Computed values

1. AgZnSrBa [F-43m]: PET-OMat-S (machine-learned potential) formation enthalpy -0.21 eV per atom
2. GaSBr [Pmn21]: r2SCAN+D4 formation enthalpy -1.01 eV per atom
3. FeInHf2O6 [P-1]: r2SCAN+U formation enthalpy -2.83 eV per atom
4. Ni$_{8}$CoSc$_{3}$ [R3m]: r2SCAN formation enthalpy -0.36 eV per atom